compound  space group  theory  result
MgPdCuAu intermetallic  F-43m, no. 216  r2SCAN  distance to the convex hull 44 meV per atom; cohesive energy of the solid 3.68 eV atom⁻¹; DOS at EF 0.33 per eV per atom; unenhanced Sommerfeld coefficient γ 3.08 mJ/(mol K²); calculated density 10.84 g/cm^3; ΔEf with SOC -0.408 eV atom⁻¹
yttrium chromium silicide YCrSi2  Cmcm, no. 63  r2SCAN  distance to the convex hull 27 meV per atom; cohesive energy of the solid 4.81 eV atom⁻¹; DOS at EF 0.28 per eV per atom; unenhanced Sommerfeld coefficient γ 2.64 mJ/(mol K²); calculated density 4.62 g/cm^3
Zr2Ni3AgAl2 intermetallic  P3m1, no. 156  r2SCAN  distance to the convex hull 72 meV per atom; cohesive energy of the solid 4.93 eV atom⁻¹; DOS at EF 0.32 per eV per atom; unenhanced Sommerfeld coefficient γ 6.08 mJ/(mol K²); calculated density 6.98 g/cm^3
Sc6Ni2Sn intermetallic  Immm, no. 71  r2SCAN  distance to the convex hull 13 meV per atom; cohesive energy of the solid 4.53 eV atom⁻¹; DOS at EF 0.52 per eV per atom; unenhanced Sommerfeld coefficient γ 10.98 mJ/(mol K²); calculated density 4.55 g/cm^3; ΔEf with SOC -0.448 eV atom⁻¹
barium yttrium zinc germanide BaYZn2Ge2  P63/mmc, no. 194  r2SCAN  distance to the convex hull 28 meV per atom; cohesive energy of the solid 3.47 eV atom⁻¹; DOS at EF 0.37 per eV per atom; unenhanced Sommerfeld coefficient γ 5.22 mJ/(mol K²); calculated density 5.88 g/cm^3
Sc4OsGa3 intermetallic  P4/mmm, no. 123  r2SCAN  distance to the convex hull 10 meV per atom; cohesive energy of the solid 4.75 eV atom⁻¹; DOS at EF 0.33 per eV per atom; unenhanced Sommerfeld coefficient γ 6.24 mJ/(mol K²); calculated density 6.64 g/cm^3; ΔEf with SOC -0.652 eV atom⁻¹
barium aluminum tin silicide Ba3Al2SnSi  Imm2, no. 44  r2SCAN  distance to the convex hull 23 meV per atom; cohesive energy of the solid 3.57 eV atom⁻¹; DOS at EF 0.36 per eV per atom; unenhanced Sommerfeld coefficient γ 5.95 mJ/(mol K²); calculated density 4.29 g/cm^3; ΔEf with SOC -0.539 eV atom⁻¹
SrPt intermetallic  Cmcm, no. 63  r2SCAN  distance to the convex hull 34 meV per atom; cohesive energy of the solid 4.61 eV atom⁻¹; DOS at EF 0.14 per eV per atom; unenhanced Sommerfeld coefficient γ 0.68 mJ/(mol K²); calculated density 8.88 g/cm^3; ΔEf with SOC -0.811 eV atom⁻¹